Q: What does DFT (r2SCAN) give for TlZnRuF6 (space group Imma)?
A: The unit cell volume is 560.9 Å³ and the number of formula units Z is 4.

Q: What does r2SCAN+U give for monoclinic NiSn(PO₄)₂ (space group P2₁/m)?
A: The unit cell volume (Z = 2) is 278.4 Å³ and the volume per atom is 11.60 Å³.